First-principles data

At the r2SCAN+rVV10 level, Cs2Np2VSe6 (C2/m) shows a V/N of 32.6 A^3/atom. According to DFT-r2SCAN, MgAg8In2 (C2/m) has an Ag 4d electron count per atom (filled states) of 9.8, a band center ε_4d − E_F of occupied Ag states of -5.10 eV, an In 5s electron count per atom (filled states) of 1.4, a band center ε_5s − E_F of occupied In states of -5.81 eV, an In 5p electron count per atom (filled states) of 2.6 and a band center ε_5p − E_F of occupied In states of -3.41 eV. At the DFT-r2SCAN level, PtScTaO6 (P42nm) (T/K = 300) shows a frequency at 50% cumulative lattice thermal conductivity of 68 cm⁻¹ and a frequency at 90% cumulative lattice thermal conductivity of 151 cm⁻¹. According to r2SCAN+rVV10, Fr3Rb5H8 (R-3m) has an E_above_hull of 11 meV atom⁻¹, a calculated density of 3.98 g/cm3 and a heat of formation with spin-orbit effects included of -0.251 eV/atom. At the DFT-HSE06 level, CuMn2Ti3(PO4)6 (P1) shows a maximum absolute local magnetic moment on Mn (atomic-sphere integration) of 4.33 μB and a maximum absolute local magnetic moment on Cu (atomic-sphere integration) of 0.82 μB. At the r2SCAN with HSE06 band edges level, a substitutional magnesium impurity at the lanthanum site (Mg_La) in La2W2O9 (P-1) (site multiplicity 2, Wyckoff letter i, coordinates 0.34, 0.85, 0.74) (remark: further charges may be stable) shows a no-phonon line energy for electron trapping by the defect in charge state 0 of 3.27 eV, a d_FC (electron capture, initial charge state 0) of 1.35 eV, an avg. phonon energy (e⁻ capture at q = 0) of 46 meV, a Huang–Rhys factor (lower bound) for electron capture in the 0 charge state of 29.4, a classical barrier height E_b for radiationless electron capture at defect charge 0 of 0.68 eV and a PL peak position for radiative electron capture by the 0 charge state of 1.92 eV. At the QSGW with the vertex level, forsterite (Mg2SiO4) (based on the r2SCAN crystal structure) shows a calculated band gap of 9.48 eV. When it is measured, the band gap is 8.8 eV (forsterite). At the r2SCAN + SOC level, p-type conduction in YAgMgTe3 (P21/m) (remark: The undoped crystal's own electrons and holes change the coefficient by 10 μV/K or more up to 10¹⁸ per cm³ at 600 K and up to 10¹⁹ at 900 K, and the second set's often at heavier doping and lower temperature too. Those values, of which some even have their sign reversed, hang on the gap, and on giving electrons and holes the same relaxation time. r2SCAN usually makes a gap too narrow. HSE06 gives these bands a gap of 0.89 eV) shows a Seebeck coefficient at 600 K and a carrier concentration of 1e+18 cm⁻³ of 509 μV K⁻¹, a Seebeck coefficient at 600 K and a carrier concentration of 1e+19 cm⁻³ of 346 μV K⁻¹, a Seebeck coefficient at 600 K and a carrier concentration of 1e+20 cm⁻³ of 181 μV K⁻¹ and a Seebeck coefficient at 600 K and a carrier concentration of 1e+21 cm⁻³ of 75 μV K⁻¹.